First-principles data

Compound; Space group; Case; Functional; Remark; Result
Pd₀.₄₉₂Cu₀.₅₀₈; Fm-3m; random alloy; r2SCAN meta-GGA; -; "ΔE_mix -79.6 meV atom⁻¹; regular solution parameter Ω -0.318 eV per shared site; net spin magnetic moment per atom 0.00 μ_B/atom; crystallographic density D_x 10.57 g cm⁻³; volume expansion relative to Vegard's rule 1.5 %"
Pt₀.₈₅₇W₀.₁₄₃Se₂; P-3m1; random alloy; r²SCAN+rVV10; -; "ΔE_mix 28.1 meV atom⁻¹; regular solution parameter Ω 0.689 eV per shared site; crystallographic density D_x 8.94 g cm⁻³; volume expansion relative to Vegard's rule 2.6 %"
Al3.778Rh0.222C3; R-3m; random alloy; r2SCAN meta-GGA; -; "ΔE_mix 60.5 meV atom⁻¹; regular solution parameter Ω 2.017 eV per shared site; crystallographic density D_x 3.30 g cm⁻³; volume expansion relative to Vegard's rule 0.5 %"
NiPt₀.₅Fe₀.₅; P4/mmm; random alloy; r2SCAN meta-GGA; -; "ΔE_mix -36.5 meV atom⁻¹; regular solution parameter Ω -0.292 eV per shared site; net spin magnetic moment per atom 1.25 μ_B/atom; crystallographic density D_x 12.46 g cm⁻³; volume expansion relative to Vegard's rule 1.3 %"
Cu2Cd0.25Zn0.75GeSe4; I-42m; random alloy; r2SCAN meta-GGA; -; "ΔE_mix 1.2 meV atom⁻¹; regular solution parameter Ω 0.052 eV per shared site; crystallographic density D_x 5.57 g cm⁻³; volume expansion relative to Vegard's rule 0.0 %"
CoAl0.733Zr0.267; Pm-3m; random alloy; r2SCAN meta-GGA; -; "ΔE_mix 55.6 meV atom⁻¹; regular solution parameter Ω 0.568 eV per shared site; crystallographic density D_x 6.69 g cm⁻³; volume expansion relative to Vegard's rule 1.2 %"
TiVGeC; P6₃/mmc; random alloy; r2SCAN meta-GGA; -; "ΔE_mix 10.8 meV atom⁻¹; regular solution parameter Ω 0.086 eV per shared site; crystallographic density D_x 6.11 g cm⁻³; volume expansion relative to Vegard's rule -0.3 %"
Cd₀.₆₂₅Pb₀.₃₇₅S; P6₃/mmc; random alloy; r²SCAN+rVV10; The cell didn't keep the structure that is given, since the atoms of one kind of site moved 0.66 Å together, its atoms lie 0.49 Å (rms) from their sites and it was strained by 34%, so its values are those of a distorted form; "ΔE_mix -10.8 meV atom⁻¹; regular solution parameter Ω -0.093 eV per shared site; crystallographic density D_x 6.70 g cm⁻³; volume expansion relative to Vegard's rule -7.4 %"
Cu₂Zn₀.₅Fe₀.₅GeSe₄; I-42m; random alloy; r2SCAN meta-GGA; -; "ΔE_mix -0.3 meV atom⁻¹; regular solution parameter Ω -0.011 eV per shared site; net spin magnetic moment per atom 0.00 μ_B/atom; crystallographic density D_x 5.51 g cm⁻³; volume expansion relative to Vegard's rule -0.1 %"